r2SCAN run on cubic TaGaF6 [Fm-3m] finished: unit cell volume (Z = 4) = 742.7 Å³
PBE run on A7 P [R-3m] finished: volume of the unit cell (hexagonal axes) = 96.60 Å³, number of atoms in the cell = 6, volume per atom = 16.10 Å³